Q: What does r2SCAN meta-GGA give for Ba18Y11BiMo6O54 (space group P-1) (remark: or more)?
A: The smallest principal effective mass of holes is 50.00 m0 and the largest principal effective mass of holes is 50 m0.